Q: What does r²SCAN with HSE06's shift give for amorphous Al65Nb35 oxide (remark: a learned potential made the glass)?
A: The theoretical optical band gap (Tauc) is 4.24 eV and the optical constant n at 633 nm is 1.937.

Q: What does r²SCAN with HSE06's shift give for Se$_{78}$S$_{17}$Ge$_{5}$ glass (remark: a learned potential made the glass; this method failed a lab check: Tauc gap, between like materials)?
A: The theoretical optical band gap (Tauc) is 1.726 eV.